DFT results

At the r²SCAN+rVV10 level, TlHg5Cl11 (thallium mercury chloride) (C2/m, no. 12) shows a shear modulus of 8.6 GPa, a Young's modulus of elasticity of 22.4 GPa, a Poisson's ratio of 0.30, a volumetric mass density of 5.85 g/cm^3, a bulk modulus of elasticity of 18.3 GPa and an AU of 0.35.
According to HSE06, Rb3Mo2Br9 (rubidium molybdenum bromide) (P6_3/mmc, no. 194) has a theoretical direct band gap of 3.26 eV.